First-principles data

compound & symmetry & case & method & remark & result \\
\hline
Pd$_{2}$AuTl & P4$_{2}$/mmc & at 6 GPa & DFT-PBEsol & - & density of states within about 0.4 eV of the Fermi level 0.351 states/eV per atom \\
cubic Ti$_{2}$C & - & - & HSEsol & - & density of states within about 0.4 eV of the Fermi level 0.346 states/eV per atom \\
bcc V & - & substitutional sodium impurity (Na$_{\mathrm{V}}$), 1 in 32 & TM & - & density of states within about 0.4 eV of the Fermi level 1.552 states/eV per atom \\
MnCuPt8 & P4/m & - & DFT-PBEsol & not the ground state & density of states within about 0.4 eV of the Fermi level 1.095 states/eV per atom; spin polarisation near the Fermi level 7.66 %; shear modulus (Hill average) 76.09 GPa; Young's modulus (Hill average) 207.5 GPa; highest zone-centre vibration of the computed cell 206.2 cm⁻¹; largest spin moment on one atom 3.666 μB \\
CaLaNi4Ge2 & P-6m2 & neutral Ca-on-La antisite, 32-atom cell & HISS & - & density of states within about 0.4 eV of the Fermi level 0.419 states/eV per atom \\
FePd2Pt & Fmmm & - & optB86b-vdW & - & density of states within about 0.4 eV of the Fermi level 1.072 states/eV per atom; spin polarisation near the Fermi level -30.10 %; largest spin moment on one atom 3.177 μB \\
Sr$_{3}$Sc$_{2}$TiO$_{9}$ & P$\bar{3}$m1 & - & DFT (LDA) & - & density of states within about 0.4 eV of the Fermi level 0.678 states/eV per atom \\
ScNi$_{2}$Si & P6$_{3}$/mmc & neutral missing scandium atom (VSc), 32-atom cell & DFT-r2SCAN & - & density of states within about 0.4 eV of the Fermi level 0.523 states/eV per atom \\
TaNb$_{2}$Au$_{6}$In$_{3}$ & Cmmm & - & DFT (LDA) & - & density of states within about 0.4 eV of the Fermi level 0.466 states/eV per atom \\
Mg$_{3}$CdHf$_{4}$Co$_{6}$ & Pm & - & HISS & - & density of states within about 0.4 eV of the Fermi level 0.548 states/eV per atom \\
Sc$_{2}$ZrIr$_{9}$ & P4/mmm & - & DFT-PBEsol & - & density of states within about 0.4 eV of the Fermi level 0.882 states/eV per atom \\
TiTaNb$_{6}$ & Amm2 & - & DFT-r2SCAN & - & density of states within about 0.4 eV of the Fermi level 1.373 states/eV per atom \\